Calculated properties

[rev-vdW-DF2] 1T-hafnium diselenide [P-3m1]: cell volume = 74.48 Å³, number of atoms in the cell = 3
[hybrid DFT (HSE06)] K4OBr2 [I4/mmm]: cell volume = 446.3 Å³, number of formula units Z = 2
[DFT (r2SCAN)] Ta3Mo5 [C2]: cell volume = 262.5 Å³, number of formula units Z = 2
[PET-OMat-S (machine-learned potential)] Mg5S3Se2 [R3m]: cell volume (hexagonal axes) = 737.5 Å³, number of formula units Z = 3
[RPBE] CsCl-type cobalt monosilicide: cell volume (2 atoms) = 22.00 Å³
[r2SCAN+rVV10] Ni2Cu2Zn [R-3m]: cell volume (hexagonal axes, 15 atoms) = 169.4 Å³
[PBEsol+U] BaSrZrTiO6 [F-43m]: cell volume = 529.3 Å³, number of formula units Z = 4, volume per atom = 13.23 Å³
[DFT (r2SCAN)] SnGe [P3m1]: cell volume = 174.4 Å³, number of formula units Z = 3
[r2SCAN+rVV10] CrSi2O2N3 [Imm2]: cell volume (16 atoms) = 189.8 Å³
[SCAN] In4NP2As [P3m1]: cell volume (8 atoms) = 188.1 Å³
[DFT-PBEsol] rock-salt MgS [Fm-3m]: cell volume (8 atoms) = 139.0 Å³
[r2SCAN+rVV10] AgMg2AlSe4 [Pmn21]: cell volume = 403.7 Å³, number of formula units Z = 2